Calculations on orthorhombic K4SrSi3O9 (space group No. 40) with r2SCAN yield an electron effective mass along b of 0.48 m0, an electron effective mass along [001] of 0.49 m0 and a me*[100] of 0.49 m0. Calculations on the ZrO2/RuTi interface with r2SCAN with HSE06 band edges (remark: a learned potential made the glass; doubtful) yield a hole barrier height of 4.022 eV. With r2SCAN, we obtain for orthorhombic LaCu2Zn (space group No. 62) a volume-normalised absorption cross-section of a small spherical particle in water over 400–700 nm of 18 μm²/μm³ and a volume-normalised absorption cross-section of a small spherical particle in water over 700–1350 nm of 5.4 μm²/μm³. Calculations on the Po self-interstitial in cubic PoO2 (space group No. 225) (growth conditions giving the lowest defect formation energy) with r2SCAN with HSE06 band edges yield a formation energy with the Fermi level at midgap of 3.16 eV. Calculations on monoclinic Ni3Rh2Pt4 (space group No. 12) with r2SCAN yield a site-resolved magnetic moment (Rh) of 0.88 μ_B. With HSE06 with spin–orbit coupling, we obtain for the interface of InP with In0.625Al0.3125Ga0.0625As0.75P0.25 (substrate: InP(001)) an electron barrier from InP into In0.625Al0.3125Ga0.0625As0.75P0.25 of 0.068 eV, a hole barrier from InP into In0.625Al0.3125Ga0.0625As0.75P0.25 of -0.212 eV, a computed band gap of InP of 1.384 eV and a computed band gap of In0.625Al0.3125Ga0.0625As0.75P0.25 of 1.240 eV. Calculations on the orthorhombic La4As3O4(013) surface (space group No. 38) (top layer O, then O and As and, on the other side, top layer 2 O, then 2 As) with r2SCAN yield an average surface energy of the two slab faces of 0.69 J/m2 and an average tensile surface stress (τ11 + τ22)/2 of 1.0 N/m. With r2SCAN+rVV10, we obtain for Be2GeSiAs4 (space group P2221) a total magnetic moment per atom of 0.00 Bohr magnetons per atom.